First-principles data

According to r²SCAN+rVV10 with HSE06 band edges, the BaAgP(10-10)/SrTiO3(100) heterojunction has a valence band step from SrTiO3 to BaAgP of 3.35 eV and a conduction band step from SrTiO3 to BaAgP of 0.746 eV.

According to r²SCAN+rVV10 with HSE06 band edges, the NaMgAs(001)/HfS2(0001) heterojunction has a valence band step from HfS2 to NaMgAs of 1.44 eV and a conduction band step from HfS2 to NaMgAs of 1.35 eV.

At the r²SCAN+rVV10 with HSE06 band edges level, the FeAs2(101)/ZnGa2O4(100) heterojunction shows a valence band step from ZnGa2O4 to FeAs2 of 3.82 eV and a conduction band step from ZnGa2O4 to FeAs2 of 0.73 eV.

According to r²SCAN+rVV10 with HSE06 band edges, the NdSF(001)/Si(100) heterojunction (remark: 4f levels left out) has a valence band step from Si to NdSF of -1.76 eV and a conduction band step from Si to NdSF of -0.820 eV.

According to r²SCAN+rVV10 with HSE06 band edges, P63/mmc BN(0001) on R-3c Ga2O3(0001) has a valence band step from Ga2O3 to BN of -0.0412 eV and a conduction band step from Ga2O3 to BN of 0.841 eV.

At the r²SCAN+rVV10 with HSE06 band edges level, the Ba3Nb2O8(01-12)/LaRhO3(001) heterojunction shows a valence band step from LaRhO3 to Ba3Nb2O8 of -1.94 eV and a conduction band step from LaRhO3 to Ba3Nb2O8 of 2.11 eV.

At the r²SCAN+rVV10 with HSE06 band edges level, Pmc21 ScAlN2(010) [wurtzite (10-10)] on I4/mmm Ca4As2O(001) shows a valence band step from Ca4As2O to ScAlN2 of -1.93 eV and a conduction band step from Ca4As2O to ScAlN2 of 0.42 eV.

According to r²SCAN+rVV10, I-42d ZnSnAs2(101) on I-42d ZnGeAs2(101), fit 2 (remark: not checked against measurements) has a valence band step from ZnGeAs2 to ZnSnAs2 of 0.01 eV and a conduction band step from ZnGeAs2 to ZnSnAs2 of -0.31 eV.

According to r²SCAN+rVV10, the CdGeAs2(110)/AlInP2(112) [zincblende (110)] heterojunction (remark: not checked against measurements) has a valence band step from AlInP2 to CdGeAs2 of 0.61 eV and a conduction band step from AlInP2 to CdGeAs2 of -1.07 eV.

According to r²SCAN+rVV10 with HSE06 band edges, Pnma Ca2Ge(001) on P2/c ScTaO4(010) has a valence band step from ScTaO4 to Ca2Ge of 5.08 eV and a conduction band step from ScTaO4 to Ca2Ge of -0.02 eV.

According to r²SCAN+rVV10, the CuGaS2(101)/CuAlS2(101) heterojunction, lattice match 3 (remark: this method missed its lab check) has a valence band step from CuAlS2 to CuGaS2 of 0.20 eV and a conduction band step from CuAlS2 to CuGaS2 of -0.76 eV.

At the r²SCAN+rVV10 with dielectric-dependent hybrid r²SCAN band edges level, I-42d CuGaTe2(103) on I-42d AgInSe2(103), fit 2 (remark: not checked against measurements) shows a valence band step from AgInSe2 to CuGaTe2 of 0.86 eV and a conduction band step from AgInSe2 to CuGaTe2 of 0.95 eV.

According to r²SCAN+rVV10 with HSE06 band edges, the Ba3P14(011)/WS2(0001) heterojunction has a valence band step from WS2 to Ba3P14 of -0.0566 eV and a conduction band step from WS2 to Ba3P14 of 0.874 eV.

At the r²SCAN+rVV10 with HSE06 band edges level, the zinc-blende BN(110)/ThSe2(100) heterojunction shows a valence band step from ThSe2 to BN of -1.25 eV and a conduction band step from ThSe2 to BN of 3.49 eV.

At the r²SCAN+rVV10 with HSE06 band edges level, the CeO2(110)/MoO3(100) heterojunction shows a valence band step from MoO3 to CeO2 of 2.16 eV and a conduction band step from MoO3 to CeO2 of 2.44 eV.

According to HSE, the ZnSnAs2(100)/CdGeAs2(100) heterojunction, lattice match 3 (remark: not checked against measurements) has a valence band step from CdGeAs2 to ZnSnAs2 of 0.03 eV and a conduction band step from CdGeAs2 to ZnSnAs2 of 0.23 eV.

At the r²SCAN+rVV10 with HSE06 band edges level, the AgAlSe2(101)/WSe2(0001) heterojunction shows a valence band step from WSe2 to AgAlSe2 of -0.739 eV and a conduction band step from WSe2 to AgAlSe2 of 0.158 eV.

At the r²SCAN+rVV10 with HSE06 band edges level, the BaSiO3(001)/NaF(100) heterojunction shows a valence band step from NaF to BaSiO3 of 2.07 eV and a conduction band step from NaF to BaSiO3 of -0.31 eV.

According to r²SCAN+rVV10 with HSE06 band edges, Cmc21 BaMgF4(010) on P63/mmc LaSeF(10-12) has a valence band step from LaSeF to BaMgF4 of -4.45 eV and a conduction band step from LaSeF to BaMgF4 of 2.56 eV.

According to r²SCAN+rVV10 with HSE06 band edges, the LaOCl(001)/ZrSiO4(110) heterojunction has a valence band step from ZrSiO4 to LaOCl of 0.78 eV and a conduction band step from ZrSiO4 to LaOCl of -0.11 eV.

According to r²SCAN+rVV10 with HSE06 band edges, the GaSe(0001) (P63/mmc)/CdAs2O6(10-11) heterojunction has a valence band step from CdAs2O6 to GaSe of 3.45 eV and a conduction band step from CdAs2O6 to GaSe of 1.03 eV.

According to r²SCAN+rVV10 with HSE06 band edges, the AlP(110)/SrIn2O4(001) heterojunction has a valence band step from SrIn2O4 to AlP of 1.79 eV and a conduction band step from SrIn2O4 to AlP of 0.57 eV.

At the r²SCAN+rVV10 with HSE06 band edges level, the monoclinic HfO2(10-1)/BaAu2O4(100) heterojunction shows a valence band step from BaAu2O4 to HfO2 of -0.696 eV and a conduction band step from BaAu2O4 to HfO2 of 1.96 eV.

According to r²SCAN+rVV10 with HSE06 band edges, the La4Ti3O12(10-14)/ZnO(11-20) heterojunction has a valence band step from ZnO to La4Ti3O12 of -0.112 eV and a conduction band step from ZnO to La4Ti3O12 of 1.86 eV.

At the r²SCAN+rVV10 with HSE06 band edges level, the rhombohedral InSe(0001)/BiCuS2(100) heterojunction shows a valence band step from BiCuS2 to InSe of -0.76 eV.

According to r²SCAN+rVV10 with HSE06 band edges, the La2SiO5(10-1)/cubic SrZrO3(110) heterojunction has a valence band step from SrZrO3 to La2SiO5 of -0.17 eV and a conduction band step from SrZrO3 to La2SiO5 of 1.23 eV.

At the r²SCAN+rVV10 with HSE06 band edges level, the ZnAl2Te4(100)/Ba2ZnN2(001) heterojunction shows a valence band step from Ba2ZnN2 to ZnAl2Te4 of -1.19 eV and a conduction band step from Ba2ZnN2 to ZnAl2Te4 of -0.18 eV.

According to r²SCAN+rVV10 with HSE06 band edges, C2/m MnPS3(001) on P63/mmc MoTe2(0001) has a valence band step from MoTe2 to MnPS3 of -1.74 eV and a conduction band step from MoTe2 to MnPS3 of 0.0409 eV.

At the r²SCAN+rVV10 with HSE06 band edges level, the rhombohedral Al2O3(01-12)/CaSO4(010) heterojunction shows a valence band step from CaSO4 to Al2O3 of 0.54 eV and a conduction band step from CaSO4 to Al2O3 of 0.52 eV.

At the r²SCAN+rVV10 with HSE06 band edges level, the BiOCl(001)/Ca3Ti2O7(100) heterojunction shows a valence band step from Ca3Ti2O7 to BiOCl of -2.67 eV.

According to r²SCAN+rVV10 with HSE06 band edges, the InSe(0001) (P-6m2)/t-HfO2(101) heterojunction has a valence band step from HfO2 to InSe of 2.45 eV and a conduction band step from HfO2 to InSe of -2.75 eV.

According to r²SCAN+rVV10 with HSE06 band edges, the triclinic HfZrO4(001) [baddeleyite (001)]/TaON(100) heterojunction has a valence band step from TaON to HfZrO4 of -1.30 eV and a conduction band step from TaON to HfZrO4 of 0.993 eV.